First-principles data

At the r2SCAN+D4 level, D024 TiPd3 (P6_3/mmc, hexagonal) shows a unit cell volume of 234.6 Å³ and a number of atoms in the cell of 16.